We ran r2SCAN on monoclinic Bi4O5F2 (space group P2_1) and found that its cell volume (Z = 4) is 788.9 Å³ and its volume per atom is 17.93 Å³.

When Nb2TaMo (space group C2/m) is calculated with r2SCAN, the cell volume is 138.4 Å³, the number of formula units Z is 2 and the volume per atom is 17.30 Å³.

When trigonal LaOsI (space group P-3m1) is calculated with r2SCAN+rVV10, the cell volume (Z = 2) is 189.8 Å³.

We ran r2SCAN on orthorhombic BaTeS3 (space group Pnma) and found that its cell volume is 582.0 Å³ and its number of atoms in the cell is 20.

When β-magnesium arsenide (space group P-3m1) is calculated with PBE, the cell volume (Z = 1) is 108.1 Å³.

We ran LDA on V4Si3Ge (space group R3) and found that its cell volume (hexagonal axes) is 310.5 Å³ and its number of formula units Z is 3.

We ran PBEsol on Ba5Ca (space group P-62m) and found that its cell volume (6 atoms) is 326.3 Å³.

When HfNCl (space group R-3m) is calculated with PBEsol, the cell volume (hexagonal axes) is 321.3 Å³, the number of formula units Z is 6 and the volume per atom is 17.85 Å³.

We ran r2SCAN on MgPdSn (space group F-43m) and found that its cell volume is 250.1 Å³ and its number of atoms in the cell is 12.

When tetragonal LaRh2Si2P (space group I4/mmm) is calculated with MS0, the cell volume (Z = 2) is 228.6 Å³.

When spherocobaltite (cobalt carbonate) is calculated with r2SCAN+D3 (remark: D3 may have made this false), the cell volume (hexagonal axes) is 275.1 Å³ and the number of formula units Z is 6.

We ran r2SCAN on tetragonal LaY3O4F4 (space group I4mm) and found that its cell volume is 336.9 Å³ and its number of formula units Z is 2.

When Sr2Fe2W2O11 (space group R32) is calculated with r2SCAN+U, the cell volume (hexagonal axes) is 895.1 Å³ and the number of atoms in the cell is 51.

We ran r2SCAN+rVV10 on orthorhombic FeRuP3 (space group Pnma) and found that its cell volume is 263.2 Å³, its number of formula units Z is 4 and its volume per atom is 13.16 Å³.

When tetragonal Ag2BiCl6 (space group P4_2/mnm) is calculated with r2SCAN+rVV10, the cell volume (18 atoms) is 466.7 Å³.

When Ag2AuZn6 (space group C2/m) is calculated with r2SCAN, the cell volume (Z = 2) is 293.4 Å³.